DFT results

LaHO (No. 129) by r2SCAN+rVV10 -> bulk modulus 104 GPa
CaPd2SiP (No. 107) by r2SCAN -> bulk modulus 121 GPa
NaMg4Sn2 (No. 136) by r2SCAN -> bulk modulus 35 GPa
Li2Cu9NiGa4S16 (No. 6) by r2SCAN -> bulk modulus 76 GPa